With r²SCAN+rVV10, we obtain for Ca3Tl5Cl12 in P-62m, #189 a n(Tl 6s) per atom summed over filled states of 1.9, a centre of gravity of the occupied Tl 6s states with respect to the Fermi energy of -3.12 eV, a n(Tl 6p) per atom summed over filled states of 0.8, a n(Cl 3p) per atom summed over filled states of 5.6 and a centre of gravity of the occupied Cl 3p states with respect to the Fermi energy of -2.04 eV.
With r²SCAN, we obtain for VK2O2F3 in Pnma, #62 a n(K 3p) per atom summed over filled states of 6.0, a VBM-referenced center of mass of the occupied K 3p partial DOS of -10.93 eV, a n(V 3d) per atom summed over filled states of 2.9, a VBM-referenced center of mass of the occupied V 3d partial DOS of -3.18 eV, a n(O 2p) per atom summed over filled states of 4.7 and a VBM-referenced center of mass of the occupied O 2p partial DOS of -1.74 eV.
With r²SCAN, we obtain for Rh4TaMg3 in Pmmm, #47 a n(Ta 5d) per atom summed over filled states of 3.8, a centre of gravity of the occupied Ta 5d states with respect to the Fermi energy of -3.61 eV, a n(Rh 4d) per atom summed over filled states of 8.6 and a centre of gravity of the occupied Rh 4d states with respect to the Fermi energy of -2.53 eV.
Calculations on C10H12Br4N2Pb in C2/m, #12 with r²SCAN+rVV10 yield a n(Pb 6p) per atom summed over filled states of 1.1, a VBM-referenced center of mass of the occupied Pb 6p partial DOS of -2.44 eV, a n(C 2p) per atom summed over filled states of 2.6, a VBM-referenced center of mass of the occupied C 2p partial DOS of -5.90 eV, a n(Br 4p) per atom summed over filled states of 5.6 and a VBM-referenced center of mass of the occupied Br 4p partial DOS of -1.47 eV.
Calculations on Ga5Au2Mg4 in P2/m, #10 with r²SCAN yield a n(Au 5d) per atom summed over filled states of 9.7, a centre of gravity of the occupied Au 5d states with respect to the Fermi energy of -5.43 eV, a n(Ga 4s) per atom summed over filled states of 1.4, a centre of gravity of the occupied Ga 4s states with respect to the Fermi energy of -6.19 eV, a n(Ga 4p) per atom summed over filled states of 2.5 and a centre of gravity of the occupied Ga 4p states with respect to the Fermi energy of -3.42 eV.
With r²SCAN, we obtain for AcYO2Se in P4mm, #99 a n(O 2p) per atom summed over filled states of 4.8, a VBM-referenced center of mass of the occupied O 2p partial DOS of -2.54 eV, a n(Se 4p) per atom summed over filled states of 4.7 and a VBM-referenced center of mass of the occupied Se 4p partial DOS of -1.04 eV.
Calculations on VSrTeO6 in P312, #149 with r²SCAN yield a n(V 3d) per atom summed over filled states of 2.9, a VBM-referenced center of mass of the occupied V 3d partial DOS of -3.73 eV, a n(Te 5s) per atom summed over filled states of 0.7, a VBM-referenced center of mass of the occupied Te 5s partial DOS of -10.69 eV, a n(Te 5p) per atom summed over filled states of 1.2 and a VBM-referenced center of mass of the occupied Te 5p partial DOS of -6.94 eV.
Calculations on AlPt3Fe in C2/c, #15 with r²SCAN yield a n(Fe 3d) per atom summed over filled states of 6.4, a centre of gravity of the occupied Fe 3d states with respect to the Fermi energy of -3.96 eV, a n(Pt 5d) per atom summed over filled states of 9.0, a centre of gravity of the occupied Pt 5d states with respect to the Fermi energy of -3.76 eV, a n(Al 3p) per atom summed over filled states of 2.4 and a centre of gravity of the occupied Al 3p states with respect to the Fermi energy of -4.73 eV.
Calculations on InNi2Sm2 in Cmmm, #65 with r²SCAN yield a n(Sm 5d) per atom summed over filled states of 2.3, a centre of gravity of the occupied Sm 5d states with respect to the Fermi energy of -2.19 eV, a n(Ni 3d) per atom summed over filled states of 8.9, a centre of gravity of the occupied Ni 3d states with respect to the Fermi energy of -1.85 eV, a n(In 5s) per atom summed over filled states of 1.2 and a centre of gravity of the occupied In 5s states with respect to the Fermi energy of -5.61 eV.
With r²SCAN, we obtain for Ga2In2PdMg5 in P4/mbm, #127 a n(Ga 4s) per atom summed over filled states of 1.5, a centre of gravity of the occupied Ga 4s states with respect to the Fermi energy of -6.23 eV, a n(Ga 4p) per atom summed over filled states of 3.0 and a centre of gravity of the occupied Ga 4p states with respect to the Fermi energy of -2.71 eV.
Calculations on C4H16ClI5N8S4 in P21/c, #14 with r²SCAN+rVV10 yield a n(C 2p) per atom summed over filled states of 1.9, a VBM-referenced center of mass of the occupied C 2p partial DOS of -7.15 eV, a n(H 1s) per atom summed over filled states of 0.5, a VBM-referenced center of mass of the occupied H 1s partial DOS of -8.82 eV, a n(N 2p) per atom summed over filled states of 4.0 and a VBM-referenced center of mass of the occupied N 2p partial DOS of -6.75 eV.
With r²SCAN, we obtain for GaCuSc in P-62m, #189 a n(Sc 3d) per atom summed over filled states of 1.9, a centre of gravity of the occupied Sc 3d states with respect to the Fermi energy of -2.01 eV, a n(Cu 3d) per atom summed over filled states of 9.6, a centre of gravity of the occupied Cu 3d states with respect to the Fermi energy of -3.67 eV, a n(Ga 4s) per atom summed over filled states of 1.2 and a centre of gravity of the occupied Ga 4s states with respect to the Fermi energy of -6.67 eV.
Calculations on C8H10Br2N6Zn in P-1, #2 with r²SCAN+rVV10 yield a n(Zn 3d) per atom summed over filled states of 10, a VBM-referenced center of mass of the occupied Zn 3d partial DOS of -5.43 eV, a n(C 2p) per atom summed over filled states of 2.6, a VBM-referenced center of mass of the occupied C 2p partial DOS of -5.63 eV, a n(N 2p) per atom summed over filled states of 3.9 and a VBM-referenced center of mass of the occupied N 2p partial DOS of -4.84 eV.
Calculations on Sc5NS4 in I4/mmm, #139 with r²SCAN yield a n(Sc 3d) per atom summed over filled states of 1.8, a centre of gravity of the occupied Sc 3d states with respect to the Fermi energy of -3.33 eV, a n(N 2p) per atom summed over filled states of 4.2, a centre of gravity of the occupied N 2p states with respect to the Fermi energy of -4.05 eV, a n(S 3p) per atom summed over filled states of 4.8 and a centre of gravity of the occupied S 3p states with respect to the Fermi energy of -5.53 eV.
Calculations on Rh(SO4)F in P-1 with r²SCAN yield a n(Rh 4d) per atom summed over filled states of 7.2, a VBM-referenced center of mass of the occupied Rh 4d partial DOS of -2.18 eV, a n(S 3p) per atom summed over filled states of 1.2, a VBM-referenced center of mass of the occupied S 3p partial DOS of -7.75 eV, a n(O 2p) per atom summed over filled states of 4.8 and a VBM-referenced center of mass of the occupied O 2p partial DOS of -4.59 eV.
With r²SCAN, we obtain for Al5PtSc6 in Cmmm, #65 a n(Sc 3d) per atom summed over filled states of 1.9, a centre of gravity of the occupied Sc 3d states with respect to the Fermi energy of -2.23 eV, a n(Pt 5d) per atom summed over filled states of 8.9, a centre of gravity of the occupied Pt 5d states with respect to the Fermi energy of -3.97 eV, a n(Al 3p) per atom summed over filled states of 2.4 and a centre of gravity of the occupied Al 3p states with respect to the Fermi energy of -2.88 eV.
Calculations on AcCe2K3S6 in C2/m, #12 with r²SCAN+rVV10 yield a n(Ac 5f) per atom summed over filled states of 0.4, a VBM-referenced center of mass of the occupied Ac 5f partial DOS of -2.72 eV, a n(S 3p) per atom summed over filled states of 4.8 and a VBM-referenced center of mass of the occupied S 3p partial DOS of -2.93 eV.
Calculations on RhIrIn4 in P4/mmm with r²SCAN yield a n(Rh 4d) per atom summed over filled states of 8.5, a centre of gravity of the occupied Rh 4d states with respect to the Fermi energy of -2.83 eV, a n(Ir 5d) per atom summed over filled states of 8.2, a centre of gravity of the occupied Ir 5d states with respect to the Fermi energy of -3.08 eV, a n(In 5s) per atom summed over filled states of 1.0 and a centre of gravity of the occupied In 5s states with respect to the Fermi energy of -6.63 eV.
With r²SCAN, we obtain for CuMg3Ba in Pm-3m, #221 a n(Ba 5p) per atom summed over filled states of 6.0, a centre of gravity of the occupied Ba 5p states with respect to the Fermi energy of -14.08 eV, a n(Cu 3d) per atom summed over filled states of 9.9 and a centre of gravity of the occupied Cu 3d states with respect to the Fermi energy of -3.29 eV.
Calculations on W3Si4 in I4/mmm with r²SCAN yield a n(W 5d) per atom summed over filled states of 5.3, a centre of gravity of the occupied W 5d states with respect to the Fermi energy of -3.12 eV, a n(Si 3p) per atom summed over filled states of 2.7 and a centre of gravity of the occupied Si 3p states with respect to the Fermi energy of -4.84 eV.
Calculations on AgTi3 in Pm-3n, #223 with r²SCAN yield a n(Ti 3d) per atom summed over filled states of 3.0, a centre of gravity of the occupied Ti 3d states with respect to the Fermi energy of -1.09 eV, a n(Ag 4d) per atom summed over filled states of 9.6 and a centre of gravity of the occupied Ag 4d states with respect to the Fermi energy of -5.59 eV.
With r²SCAN+U, we obtain for FeLaCaSbO6 in P1, #1 a n(La 5d) per atom summed over filled states of 1.2, a VBM-referenced center of mass of the occupied La 5d partial DOS of -4.22 eV, a n(La 4f) per atom summed over filled states of 0.2, a VBM-referenced center of mass of the occupied La 4f partial DOS of -3.29 eV, a n(Fe 3d) per atom summed over filled states of 6.2 and a VBM-referenced center of mass of the occupied Fe 3d partial DOS of -3.41 eV.
With r²SCAN+rVV10, we obtain for Cu2YRbSb2 in P-3m1, #164 a n(Sb 5s) per atom summed over filled states of 1.6, a centre of gravity of the occupied Sb 5s states with respect to the Fermi energy of -9.75 eV, a n(Sb 5p) per atom summed over filled states of 4.2 and a centre of gravity of the occupied Sb 5p states with respect to the Fermi energy of -2.82 eV.
With r²SCAN+rVV10, we obtain for PtSr3I3 in P21/m, #11 a n(Pt 5d) per atom summed over filled states of 9.6, a centre of gravity of the occupied Pt 5d states with respect to the Fermi energy of -2.93 eV, a n(I 5p) per atom summed over filled states of 5.7 and a centre of gravity of the occupied I 5p states with respect to the Fermi energy of -4.30 eV.